Calculated properties

| Formula | Symmetry | System | Theory | Remark | Result | experiment |
|---|---|---|---|---|---|---|
| (001) Ir2CaGe2 surface | I4/mmm, No. 139 | a half layer of Ca termination above Ge | DFT (r2SCAN) | - | E_vac − EF 2.27 eV | - |
| Sn4Cu3MgSr2 | P-4m2, No. 115 | - | DFT (r2SCAN) | - | CIELAB lightness L* 69; a* 6; CIE 1976 b* coordinate -5; chroma in the CIE L*a*b* colour space 8 | - |
| MoTeS | R3m, No. 160 | - | r²SCAN+rVV10 | - | elastic constant C11 175 GPa; elastic constant C12 43.3 GPa; elastic constant C13 16.5 GPa; elastic constant C33 50.2 GPa; elastic constant C44 16.0 GPa; elastic constant C14 3.6 GPa | - |
| PtFe8Nb3 | P3m1, No. 156 | - | DFT (r2SCAN) | metallic, and in good metals electrons carry most of the heat | ratio of bulk modulus to shear modulus 2.05; P-wave velocity VP 5.42 km s⁻¹; vt 2.95 km s⁻¹; average acoustic velocity 3.29 km s⁻¹; characteristic Debye temperature Θ 412 K; glass limit of κ_lat 1.1 W/mK | - |
| La2YCoBi | P4/mmm | - | r²SCAN+rVV10 | - | interband contribution to ε2 at 0.5 eV 21; interband contribution to ε2 at 0.75 eV 27; interband contribution to ε2 at 1 eV 25; interband contribution to ε2 at 1.25 eV 22; interband contribution to ε2 at 1.5 eV 17; interband contribution to ε2 at 2 eV 16 | - |
| Zn6HgCdS8 | P3m1, No. 156 | - | DFT (r2SCAN) | - | lowest zone-center optical phonon frequency (negative if imaginary) 18.95 cm-1; in-plane (⊥ c) lattice thermal conductivity at 300 K 4.586 W/mK | - |
| GaCdON | Pca21, No. 29 | conduction electrons | HSE06 + SOC | - | peak relaxation-time-normalized power factor at 300 K 1.8 ×10¹⁰ W/(m K² s); peak relaxation-time-normalized power factor at 600 K 4.8 ×10¹⁰ W/(m K² s); peak relaxation-time-normalized power factor at 900 K 8.7 ×10¹⁰ W/(m K² s) | - |
| Bi2SbSe4 | Imma | on the lattice of Bi2SbTe4 | r²SCAN+SOC | - | density of states N(E) averaged over approximately EF ± 0.4 eV 0.380 states/eV per atom | - |
| (001) ZrHfSb surface | I4/mmm, No. 139 | - | the study of adsorption in HSE06+D4 (starting from r²SCAN's structures) | - | ΔE_H* (HSE06+D4) -0.241 eV | - |
| TiSiC2 | R3m, No. 160 | - | PET-OMat-S (machine-learned potential) | - | lowest zone-center optical phonon frequency (negative if imaginary) 152.1 cm-1; directionally averaged lattice thermal conductivity κL at 300 K 86.04 W/mK; in-plane (⊥ c) lattice thermal conductivity at 300 K 101.8 W/mK; lattice contribution to the c-axis thermal conductivity at 300 K 54.40 W/mK; isotropic average of the lattice thermal conductivity tensor at 300 K in the absence of isotopic disorder 93.31 W/mK | - |
| Ru4AlTa | F-43m, No. 216 | - | DFT-PBEsol | - | compression modulus 262 GPa | - |
| Al3As2Sb | P3m1, No. 156 | under biaxial strain of -1% in the (0001) plane | DFT (r2SCAN) | - | calculated minimum direct energy gap 1.210 eV | - |
| cotunnite-type ThS2 | - | - | HSE06 + SOC | - | a-axis Seebeck coefficient αa (undoped, T = 900 K) -228 μV K⁻¹; Seebeck coefficient along c at zero doping and T = 900 K -205 μV K⁻¹ | - |
| CoAl(110) on Ta2C(01−12) (anti-CdI2 structure) | - | - | r²SCAN+rVV10 | - | W_sep 3.47 J/m^2; min(W_sep, 2γ_metal) 3.47 J/m^2; Young–Dupré contact angle 73 °; separation between the metal and substrate slabs 1.96 Å | - |
| Au2PtSc3 | P4/mmm, No. 123 | - | DFT (r2SCAN) | - | compression modulus 127 GPa | - |
| KF | Fm-3m, No. 225 | - | BLYP | - | static k value 6.5 | static permittivity 5.39 (NaCl structure, 200 K) |
| SbTe5 | P2/m, No. 10 | Mössbauer hyperfine parameters of 121Sb | r²SCAN+rVV10 | - | Sb isomer shift relative to InSb -4.87 mm/s; electric quadrupole interaction parameter eQV_zz for antimony -3.05 mm/s; EFG Vzz (Sb) 6.95 ×10²¹ V/m²; asymmetry parameter of the electric field gradient at Sb 0.58 | - |
| Cu5Pt | C2/m, No. 12 | - | DFT (r2SCAN) | - | interband contribution to ε2 at 0.5 eV 52; interband contribution to ε2 at 0.75 eV 30; interband contribution to ε2 at 1 eV 32; interband contribution to ε2 at 1.25 eV 23; interband contribution to ε2 at 1.5 eV 20; interband contribution to ε2 at 2 eV 15 | - |
| Al3Pd | Pnma, No. 62 | - | DFT (r2SCAN) | - | volume 16.2 Å³ per atom | - |
| (11-20) Sn6InCu3Au2 surface | R-3, No. 148 | 7.5 Å thick film | DFT-PBEsol | - | density of states N(E) averaged over approximately EF ± 0.2 eV 0.448 states/eV per atom | - |
| Pt2NiV | I4/mmm, No. 139 | - | r²SCAN + SOC | - | V orbital magnetic moment (spin quantization axis along [110]) 0.008 μB; Ni orbital magnetic moment (spin quantization axis along [110]) 0.019 μB | - |
| C2/m TaSb2(20-1) on I-42d AgGaTe2(110) | - | - | r²SCAN+rVV10 with HSE06 band edges | this method failed a lab check: a barrier's change between two metals on one substrate | Schottky barrier height for electrons 0.61 eV; Schottky barrier height for holes 0.45 eV | - |
| PuMgK2Cl6 | P21/c, No. 14 | - | r²SCAN+U | - | mean Bader charge on potassium atoms 0.87 e; mean Bader charge on magnesium atoms 1.75 e; mean Bader charge on plutonium atoms 1.57 e; mean Bader charge on chlorine atoms -0.84 e | - |
| Ti2Pt8Ge | Immm | - | DFT (r2SCAN) | - | Pt–Ge nearest-neighbor distance 2.39 Å; Ti–Pt nearest-neighbor distance 2.69 Å; distance between nearest platinum atoms 2.70 Å | - |